formula  symmetry  theory  result
HfScGe2Sb2  Imma  GGA-PBEsol  volume of the conventional unit cell (24 atoms) 490.2 Å³
B2 CaPd  -  r²SCAN  unit cell volume (Z = 1) 43.39 Å³
Sc2ZnC  P63/mmc  r²SCAN  unit cell volume (8 atoms) 136.0 Å³; volume per atom 17.00 Å³
U3WN8  Pm-3m  TM  unit-cell volume 137.3 Å³; number of formula units Z 1; volume per atom 11.44 Å³
BeCd3S2Se2  P3m1  GGA-PBEsol  cell volume (8 atoms) 189.0 Å³
Na3Mn2O5  P-1  r2SCAN+U  unit cell volume 214.0 Å³; number of atoms in the cell 20
Ti3Te  Cmcm  PET-OMAD-S (machine-learned potential)  unit-cell volume 287.6 Å³; number of atoms in the cell 16
AlInGa2As4  Pm  GGA-PBE  unit-cell volume 200.3 Å³; number of formula units Z 1; volume per atom 25.04 Å³
LaNi12B6  Cmc21  HSE  cell volume (76 atoms) 769.9 Å³
Ba6ThO8  Fm-3m  HSE  cell volume V (60 atoms) 1317 Å³
MgCdZnS3  C2221  PET-OMAD-S (machine-learned potential)  volume of the unit cell (24 atoms) 529.0 Å³
ferric chloride  Pm-3m  GGA-PBE  conventional cell volume (Z = 1) 107.2 Å³